Calculated properties

1. IrSi3 (space group P63mc): vdW-DF3-opt2 net moment 0.00 μB/formula unit